Calculated properties

Ag5Te2Se (C2/c) by r²SCAN → mean separation ⟨d⟩ between selenium and its 4 closest neighbors 2.574 Å